Crystal & Symmetry & Method & Remark & Total magnetic moment [μB per formula unit] \\
\hline
CoGa & P21 & r²SCAN & - & 0.00 \\
Cs3MgFe2F9 & P63/mmc & PBE+U & - & 0.00 \\
brownmillerite-type Sr2FeScO5 & - & r²SCAN+U & - & 0.00 \\
Ti2ON & R-3m & r²SCAN & - & 0.00 \\
SrNi4Si & P3 & r²SCAN & the magnetic order is undecided & 1.35 \\
Cr7ThTiSn8As7O48 & C2 & r²SCAN+U & the magnetic order is undecided & 3.00 \\
CaLa2VO6 & R-3 & HSE & - & 1.0 \\
Ca7Sb3ON & Cmmm & r²SCAN+rVV10 & - & 0.00 \\
brannerite-type thorium titanate & - & r²SCAN+rVV10 & - & 0.00 \\
Tb2MgGe2 & P4/mbm & r²SCAN & 4f moments left out & 0.00 \\
ReSTe & P-6m2 & PBE+D3(BJ) & - & 0.14 \\
sodium trifluoroberyllate & R-3c & r²SCAN+rVV10 & - & 0.00 \\